Simulation summary

| Formula | Space group | Method | Result |
|---|---|---|---|
| HfZn$_3$AlGa$_2$ | #12 | hybrid DFT (HSE06) | cell volume 255.1 Å³; number of atoms in the cell 14 |
| CuAu-ordered Ga$_2$AsP | - | DFT (PBE) | cell volume 88.92 Å³; number of formula units Z 1; volume per atom 22.23 Å³ |
| Ti10Si6C | P-31m | PET-OMat-S (machine-learned potential) | cell volume (Z = 1) 247.5 Å³ |
| MgZnO2 | P3m1 | MACE-MPA-0 (machine-learned potential) | cell volume 196.4 Å³; number of formula units Z 4; volume per atom 12.27 Å³ |
| FeCoIr$_2$ | #119 | DFT (r2SCAN) | cell volume (8 atoms) 103.2 Å³ |
| Ru$_5$Co | #164 | DFT (PBE) | cell volume (Z = 2) 160.3 Å³; volume per atom 13.36 Å³ |
| Y$_3$CuAl$_3$Ge$_2$ | #189 | DFT (PBEsol) | cell volume (9 atoms) 172.4 Å³ |
| Cu(ClO$_4$)$_2$·8H$_2$O | #14 | r²SCAN+rVV10 | cell volume (70 atoms) 658.0 Å³ |
| NaAg3HfS4 | Ima2 | DFT (PBEsol) | cell volume 852.0 Å³; number of atoms in the cell 36 |
| Mn$_2$PdPt$_2$ | #107 | DFT (PBE) | cell volume (10 atoms) 147.6 Å³ |
| double perovskite Sr$_2$VMoO$_6$ | - | hybrid DFT (HSE06) | cell volume (Z = 4) 484.8 Å³ |
| NaLaTe$_2$ | #166 | r²SCAN+D3(BJ) | cell volume (hexagonal axes) 407.8 Å³; number of atoms in the cell 12 |
| NaCO₃ | R3̄c | HISS | cell volume (hexagonal axes, Z = 6) 384.0 Å³; volume per atom 12.80 Å³ |
| Li$_3$BaMg | #8 | DFT (PBEsol) | cell volume (30 atoms) 852.9 Å³; volume per atom 28.43 Å³ |
| TaW3Se8 | Pmm2 | GFN1-xTB (tight binding) | cell volume 222.3 Å³; number of formula units Z 1 |
| TaRhGe | #62 | DFT (PBEsol) | cell volume (12 atoms) 180.5 Å³ |
| Sc$_3$GaN$_4$ | #65 | hybrid DFT (HSE06) | cell volume 174.7 Å³; number of formula units Z 2 |
| CuNiZn$_2$Si | #10 | HSEsol | cell volume 131.2 Å³; number of formula units Z 2 |
| RuCuF6 | P-31c | DFT (PBEsol) | cell volume 194.8 Å³; number of formula units Z 2 |
| LiClF | I4/mmm | PBEsol+D3(BJ) | cell volume 167.4 Å³; number of atoms in the cell 12 |
| Mn$_5$Si$_3$O$_{12}$ | #88 | r²SCAN+U | cell volume (160 atoms) 1659 Å³ |
| In$_5$NP$_2$As$_2$ | #160 | vdW-DF3-opt1 | cell volume (hexagonal axes, Z = 3) 738.8 Å³ |
| HfTiV$_2$O$_8$ | #6 | PET-OMat-S (machine-learned potential) | cell volume 212.7 Å³; number of formula units Z 1; volume per atom 17.72 Å³ |
| BaCdTe2 | I-4m2 | SCAN+rVV10 | cell volume 284.4 Å³; number of formula units Z 2 |
| RbAuC$_4$ | #166 | r²SCAN+rVV10 | cell volume (hexagonal axes) 639.0 Å³; number of atoms in the cell 36 |
| TiV3N | P4/mmm | hybrid DFT (HSE06) | cell volume (5 atoms) 61.73 Å³ |
| C$_6$H$_{16}$Ag$_2$Cl$_4$N$_2$ | #14 | r²SCAN+rVV10 | cell volume (Z = 2) 637.2 Å³; volume per atom 10.62 Å³ |
| Cs2TlWF6 | Fm-3m | r²SCAN+U | cell volume 840.8 Å³; number of formula units Z 4 |
| K$_2$B$_2$MnO$_6$ | #166 | PBE+U | cell volume (hexagonal axes, Z = 3) 397.0 Å³ |
| RbLiO | #216 | vdW-DF-cx | cell volume 221.9 Å³; number of formula units Z 4; volume per atom 18.49 Å³ |
| iridium triantimonide | #204 | DFT (PBEsol) | cell volume (Z = 8) 798.4 Å³ |
| Mn3CuN | P-4m2 | hybrid DFT (HSE06) | cell volume (Z = 1) 65.67 Å³ |